When GdTi2O5 [Pbam] is calculated with r2SCAN+U, the bulk elastic modulus is 158 GPa. When BiCuSe₂ [Pnma, No. 62] is calculated with r2SCAN+rVV10, the bulk elastic modulus is 51 GPa. When Cu₈CoMn₇O₁₆ [P-1, No. 2] is calculated with r2SCAN+U, the bulk elastic modulus is 133 GPa. We ran r2SCAN meta-GGA on Ti₂Nb₂C₃ [C2/m, No. 12] and found that its bulk elastic modulus is 220 GPa.